Compound  Space group  Method  Remark  Total spin moment [μB/formula unit]
AgReS$_{4}$  I222  r2SCAN+rVV10  -  0.00
CoZnTe$_{2}$  P-4m2  BLYP  -  0.00
Lu2IrGe2  C2/m  r2SCAN  -  0.00
Co$_{7}$Cu$_{3}$  Amm2  PBEsol  another spin order may be lower  10.85
SrCaGa$_{4}$H$_{4}$  P-3m1  r2SCAN  -  0.00
NiHfTe$_{4}$  P2/m  r2SCAN+rVV10  -  0.00
Cs$_{3}$VF$_{8}$  P6$_{3}$mc  r2SCAN  -  0.00
zinc iodide  I-42d  r2SCAN  -  0.00
RbVF$_{6}$  F-43m  r2SCAN+rVV10  -  0.00
Mn$_{2}$InC$_{2}$  Cmmm  r2SCAN  not the ground state  7.24
L12 FePt$_{3}$  Pm-3m  PBEsol  not the ground state  4.28
Heusler Cu$_{2}$MnIn  -  RPBE  -  3.86
Li$_{2}$MnF$_{4}$  C2/m  PBE+U  -  0.00
SrGaSbO5  P-1  r2SCAN  -  0.00
LuZrF$_{6}$  Fm-3m  r2SCAN  -  0.00
yttrium oxybromide  P4/nmm  r2SCAN  -  0.00
LaNiN  P4$_{2}$/mmc  r2SCAN  -  0.00
sodium sulfite  P-3  r2SCAN  -  0.00
BiFeTe$_{3}$  Pm-3m  PBE  doubtful; another spin order may be lower  2.63
DyPtGa$_{2}$  Cmcm  r2SCAN  4f moments left out  0.00
KNa$_{2}$NiSi$_{3}$  Cmcm  r2SCAN+rVV10  -  0.00
YNbO$_{3}$  Pnma  r2SCAN  -  0.00
9R-BaRuO3  R-3m  r2SCAN0  -  0.67
BaSrTc$_{2}$O$_{6}$  Fm-3m  r2SCAN  -  0.00